DFT results

Task: estimate the PBEsol result for Ta3Mn2Ni (space group No. 65).
Answer: density of states within about 0.2 eV of the Fermi level 0.893 states/eV per atom

Task: estimate the r2SCAN result for Ba7Pd(BO3)6 (space group R-3) (at 600 K).
Answer: lattice thermal conductivity 0.90 W/(m K), isotopically pure lattice thermal conductivity 0.90 W/(m K), lattice thermal conductivity in 100 nm grains 0.84 W/(m K), lattice thermal diffusivity 0.37 mm²/s, isochoric heat capacity 2.46 MJ/(m³ K) and heat capacity weighted anharmonic linewidth percent of frequency 6.1

Task: estimate the r2SCAN result for a statistically disordered mixed crystal of W2.5Cr2.5Si3 (space group No. 140).
Answer: mixing energy 6.2 meV/atom, interaction parameter 0.039 eV per shared site, density 10.41 g/cm³ and volume above Vegard's law 1.7 %

Task: estimate the r2SCAN result for Y2MgAl2 (space group No. 65).
Answer: reflectance (450 nm) 46 %, reflectance (550 nm) 55 %, reflectance (633 nm) 63 % and reflectance (650 nm) 63 %

Task: estimate the r2SCAN result for InSn4Bi (space group No. 12).
Answer: elastic constant (C44) 10.7 GPa, elastic constant (C55) 8.9 GPa, elastic constant (C66) 9.9 GPa, elastic constant (C15) -3.2 GPa, elastic constant (C25) 8.1 GPa and elastic constant (C35) -4.1 GPa

Measurements on VO2 (low-temperature phase, P21/c) find a highest zone-centre phonon of 710 cm⁻¹ (infrared-active, E perpendicular to a_m, infrared spectroscopy).
Q: What does r²SCAN+U give for VO2 (vanadium dioxide) (space group No. 61) (remark: without LO-TO splitting)?
A: The highest zone-center phonon frequency is 843 cm⁻¹.

Q: What does r2SCAN give for TlPt2Se3 (space group No. 164)?
A: The strongest Raman line is 210 cm-1, the strongest Raman line percent of area is 35, the strongest Raman line efficiency is 73000 ×10⁻⁹ per cm per sr, the total Raman efficiency is 210000 ×10⁻⁹ per cm per sr and the mean electronic permittivity is 15.86.

Task: estimate the r2SCAN result for CsReCl2F6 (space group P21/c).
Answer: other spins edge below the valence band top 1.99 eV and other spins edge above the conduction band bottom 0.76 eV

Task: estimate the r²SCAN+D4 result for CH4P2Te (space group No. 18) (0.5 GPa).
Answer: calculated band gap 0.33 eV

Task: estimate the r²SCAN+rVV10 result for K3YbAt6 (space group No. 5).
Answer: states at the Fermi level per eV per atom of its element (Yb 5d) 0.010, states at the Fermi level per eV per atom of its element (Yb 4f) 2.03 and states at the Fermi level per eV per atom of its element (At 6p) 0.30

Task: estimate the r2SCAN result for Nb4AuSnB2 (space group No. 187).
Answer: permittivity at 633 nm (ε1) 6.0 and permittivity at 633 nm (ε2) 17

Task: estimate the r²SCAN shifted to the HSE06 gap result for CaZnF4 (space group Cmc21).
Answer: onset of direct absorption at 1 per μm 7.94 eV, calculated onset above band gap 1.06 eV, onset of direct absorption at 10 per μm 8.55 eV, direct absorption at 589 nm 0.00 per μm and efficiency of an ideal solar cell 0.5 μm thick by direct absorption 0.0 %

Q: What does r²SCAN+rVV10 with HSE06 band edges give for monoclinic Ag2SiS3(001) with a zinc-blende BeTe(110) overlayer?
A: The valence offset (film less substrate) is 0.321 eV and the conduction offset (film less substrate) is 0.197 eV.

Task: estimate the LDA result for ordered Sc0.5In0.5N (space group No. 51).
Answer: volume 13.7 Å³ per atom

Q: What does r²SCAN+rVV10 give for Cs2PtI2Cl4 (space group No. 139)?
A: The calculated least direct gap is 0.48 eV and the calculated band gap with spin-orbit coupling is 0.16 eV.

Q: What does r2SCAN give for NbNi2Zn (space group No. 225)?
A: The colour CIELAB (L*) is 78, the colour CIELAB (a*) is 1, the colour CIELAB (b*) is 3 and the colour CIELAB (C*) is 3.